DFT results

* CsKAg in Cmcm: r2SCAN cell volume (12 atoms) 761.5 Å³, volume per atom 63.46 Å³
* Sr2ZnIrO6 in I4/m: r2SCAN+rVV10 cell volume (20 atoms) 244.4 Å³
* NaLiS2 in P-6m2: MACE-MPA-0+D3(BJ) (machine-learned potential) cell volume 294.7 Å³, number of formula units Z 4, volume per atom 18.42 Å³
* chalcopyrite ZnSnAs2: r2SCAN cell volume 404.6 Å³, number of formula units Z 4
* Zr2FePdSb2 in I-42d: r2SCAN cell volume 481.4 Å³, number of formula units Z 4
* CrB-type CaSi in Cmcm: SevenNet-0 (machine-learned potential) cell volume (8 atoms) 189.7 Å³
* anti-K2NiF4-type Ca4P2O: r2SCAN cell volume (14 atoms) 302.6 Å³
* CaMgSi in Pnma: r2SCAN cell volume 273.6 Å³, number of atoms in the cell 12, volume per atom 22.80 Å³
* orthorhombic carnegieite NaAlSiO4: r2SCAN+rVV10 cell volume (56 atoms) 723.5 Å³, volume per atom 12.92 Å³
* BaBi2 in Fd-3m: PBEsol cell volume (24 atoms) 843.5 Å³
* Cd3P2 in P-3m1: r2SCAN cell volume (5 atoms) 107.6 Å³
* Zr4HfC4 in I4/m: PBEsol cell volume (18 atoms) 253.5 Å³
* ScZr5 in Cmmm: r2SCAN cell volume (Z = 2) 280.8 Å³, volume per atom 23.40 Å³
* CsTaF3 in Pm-3m: HSE06 cell volume (Z = 1) 82.74 Å³
* MgIrZn2 in P4/mmm: PBEsol cell volume (4 atoms) 57.02 Å³, volume per atom 14.26 Å³
* Ag2GeS3 in Cmc21: AM05 cell volume 523.7 Å³, number of formula units Z 4, volume per atom 21.82 Å³
* BaNi2Ga2 in C2/m: MACE-MPA-0 (machine-learned potential) cell volume 215.2 Å³, number of atoms in the cell 10
* BiSbTe3 in R3m: PET-OMAD-S+D3(BJ) (machine-learned potential) cell volume (hexagonal axes) 458.3 Å³, number of atoms in the cell 15, volume per atom 30.55 Å³
* FeIrPt6 in I4/mmm: r2SCAN cell volume (16 atoms) 238.0 Å³
* Sr3N2 in C2/m: PET-MAD-S 1.6 (machine-learned potential) cell volume 637.4 Å³, number of atoms in the cell 30
* AuIn2 in Pnma: PET-MAD-S 1.6 (machine-learned potential) cell volume (Z = 4) 270.4 Å³
* NaCu3Te2 in C2/m: r2SCAN cell volume (24 atoms) 518.6 Å³
* Ba4Al6O12Te in I-43m: HSE06 cell volume 883.9 Å³, number of atoms in the cell 46, volume per atom 19.22 Å³
* MgO in Fm-3m: PBEsol cell volume 74.61 Å³, number of formula units Z 4
* SrPtIn in P-62m: PBEsol cell volume 213.4 Å³, number of formula units Z 3
* LiCr2O4 in Pmc21: r2SCAN+U cell volume 133.1 Å³, number of atoms in the cell 14
* InSc2F9 in Cmmm: PBE cell volume 418.1 Å³, number of formula units Z 2
* Rb2NaP in P63/mmc: SevenNet-l3i5 (machine-learned potential) cell volume (Z = 2) 277.5 Å³
* Nb3W3PtAl in R3: SevenNet-l3i5 (machine-learned potential) cell volume (hexagonal axes, 24 atoms) 401.1 Å³
* VMoN2 in P-6m2: PBE cell volume (8 atoms) 75.50 Å³
* KCd2MoF8 in P2/m: r2SCAN+U cell volume (12 atoms) 185.5 Å³
* Cd6Rh2Pt in P-3m1: r2SCAN (remark: doubtful) cell volume 161.1 Å³, number of atoms in the cell 9